Simulation summary

When Be2VN3 (Cmc2_1) is calculated with evGW0 from r2SCAN, the least direct gap by evGW0 is 3.34 eV.